DFT results

compound	symmetry	system	theory	remark	result
S$_3$TeZr$_2$	P3m1	-	DFT (LDA)	-	mean density of states in a window of roughly ±0.2 eV centred on E$_F$ 0.251 states/eV per atom
As$_2$In$_5$N$_2$P	R3m	+0.8% biaxial strain in the (0001) plane	DFT-HSE06	-	mean density of states in a window of roughly ±0.2 eV centred on E$_F$ 0.064 states/eV per atom; E$_{strain}$ 1.176 meV per atom; average in-plane normal stress (+ tensile, − compressive) 1.071 GPa
CrTiBr5	Immm	-	DFT-r2SCAN	-	mean density of states in a window of roughly ±0.2 eV centred on E$_F$ 0.466 states/eV per atom; spin polarisation near the Fermi level 100 %
BiTiZr	P4/nmm	on the lattice of ScZrBi	DFT-HSE06	-	mean density of states in a window of roughly ±0.2 eV centred on E$_F$ 0.896 states/eV per atom
Au$_5$Mo	Cmmm	-	DFT-HSE06	not the ground state	mean density of states in a window of roughly ±0.2 eV centred on E$_F$ 0.324 states/eV per atom; spin polarisation near the Fermi level -13.86 %; largest local magnetic moment (spin contribution) 2.987 Bohr magnetons
SbTe$_5$	P2/m	+1% biaxial strain in the (001) plane	HSEsol	doubtful: the k-mesh, or the interpolation on it, may be too coarse	mean density of states in a window of roughly ±0.2 eV centred on E$_F$ 0.339 states/eV per atom
Al$_2$B$_2$Ni	P4/mbm	-	PBEsol+SOC	-	mean density of states in a window of roughly ±0.2 eV centred on E$_F$ 0.296 states/eV per atom
Al$_2$InNSb$_2$	Cm	on the lattice of InGa2NSb2	DFT-PBEsol	-	mean density of states in a window of roughly ±0.2 eV centred on E$_F$ 0.177 states/eV per atom
LaSeSrTe	R3m	-	DFT-HSE06	-	mean density of states in a window of roughly ±0.2 eV centred on E$_F$ 0.391 states/eV per atom; average Fermi velocity 5.976 10⁵ m/s
MoNV$_2$	C2/m	-	DFT-r2SCAN	-	mean density of states in a window of roughly ±0.2 eV centred on E$_F$ 0.682 states/eV per atom; average Fermi velocity 3.895 10⁵ m/s; Drude plasma energy ħω_p averaged over directions 5.353 eV; (ρλ)_avg over directions 7.981 10⁻¹⁶ Ω m²
Bi$_2$Hf$_3$P$_2$Ti	P3m1	-	DFT-HSE06	-	mean density of states in a window of roughly ±0.2 eV centred on E$_F$ 0.202 states/eV per atom
(100)-oriented NbTa$_3$V surface	C2/m	6.6 Å film	DFT-PBEsol	-	mean density of states in a window of roughly ±0.2 eV centred on E$_F$ 1.489 states/eV per atom
(001)-oriented CuPt$_2$ surface	I4/mmm	5.6 Å film	HSE12	-	mean density of states in a window of roughly ±0.2 eV centred on E$_F$ 0.631 states/eV per atom
Hf4NbN4	I4/m	(001) surface, 4.5 Å film	DFT-PBEsol	-	mean density of states in a window of roughly ±0.2 eV centred on E$_F$ 0.602 states/eV per atom
AgPdSc	Cmcm	+4.5% shear strain between [010] and [100]	DFT-PBEsol	-	mean density of states in a window of roughly ±0.2 eV centred on E$_F$ 0.479 states/eV per atom; E$_{strain}$ 6.824 meV per atom; shearing stress 2.889 GPa
LiScZnZr	P4mm	-	DFT-HSE06	-	mean density of states in a window of roughly ±0.2 eV centred on E$_F$ 0.545 states/eV per atom; average Fermi velocity 1.907 10⁵ m/s
TaSn2S4Se2	C2/m	-	TM	-	mean density of states in a window of roughly ±0.2 eV centred on E$_F$ 0.216 states/eV per atom
WCo3Al2	P4/mmm	(101) surface, 5.3 Å film	DFT-r2SCAN	-	mean density of states in a window of roughly ±0.2 eV centred on E$_F$ 0.690 states/eV per atom
Sc6Sn2Si	P-62m	(10-10) surface, 19.9 Å film	DFT-HSE06	-	mean density of states in a window of roughly ±0.2 eV centred on E$_F$ 0.849 states/eV per atom
Br$_6$Cs$_2$U	Fm$\bar{3}$m	-	TM	doubtful	mean density of states in a window of roughly ±0.2 eV centred on E$_F$ 1.049 states/eV per atom; spin polarisation near the Fermi level 100 %
K2HfRuO6	Fm-3m	-	DFT-PBEsol	-	mean density of states in a window of roughly ±0.2 eV centred on E$_F$ 0.487 states/eV per atom; spin polarisation near the Fermi level 5.28 %; largest local magnetic moment (spin contribution) 0.108 Bohr magnetons
(110)-oriented Mg$_2$Sr$_3$ surface	P4/mmm	11.8 Å film	HISS	-	mean density of states in a window of roughly ±0.2 eV centred on E$_F$ 0.898 states/eV per atom
Au$_5$Ni	-	thin film exposing the (100) face, about 13 Å thick ({100} on the underlying tetragonal axes), with Ag for the outermost Au	DFT-HSE06	-	mean density of states in a window of roughly ±0.2 eV centred on E$_F$ 0.338 states/eV per atom
AgIrTi$_4$	P4/mmm	-	r²SCAN+D3(BJ)-ATM+SOC	-	mean density of states in a window of roughly ±0.2 eV centred on E$_F$ 0.486 states/eV per atom